First-principles data

BiYNa<sub>2</sub>TeSe<sub>3</sub> (Pm) | r2SCAN+D3(BJ)-ATM | unit cell volume 218.4 Å³ | number of atoms in the cell 8
Pb<sub>2</sub>SnCGe<sub>2</sub> (I-4m2) | SevenNet-0 (machine-learned potential) (remark: doubtful: it relaxed to a cell whose proportions differ from the given one's by over 8%) | unit cell volume 325.0 Å³ | number of atoms in the cell 12
CuAu<sub>4</sub> (I4/mmm) | EAM (force field) | unit cell volume 159.7 Å³ | number of formula units Z 2
PtRuMoTa (Ama2) | HSE | unit cell volume 247.3 Å³ | number of atoms in the cell 16 | volume per atom 15.46 Å³
PtZnCaGe<sub>2</sub> (I-4m2) | r²SCAN | unit cell volume (10 atoms) 185.7 Å³
NiK<sub>2</sub>As<sub>2</sub> (Cmcm) | LDA | unit cell volume 483.3 Å³ | number of formula units Z 4 | volume per atom 24.17 Å³
GaLuO<sub>3</sub> (P3m1) | GGA-PBEsol (remark: doubtful) | unit cell volume 59.67 Å³ | number of formula units Z 1
CdAuCuGeTe<sub>4</sub> (I-4) | revPBE0 | unit cell volume (16 atoms) 490.6 Å³
Sn5Ge (Cm) | GGA-PBEsol | unit cell volume 787.6 Å³ | number of formula units Z 4
Ga<sub>3</sub>InP<sub>4</sub> (P3m1) | r2SCAN0 | unit cell volume 170.6 Å³ | number of formula units Z 1
V6CN5 (P-3m1) | r²SCAN | unit cell volume 104.0 Å³ | number of atoms in the cell 12 | volume per atom 8.670 Å³
FeSr<sub>4</sub>SbO<sub>8</sub> (Cmmm) | r2SCAN+U | unit cell volume 395.4 Å³ | number of formula units Z 2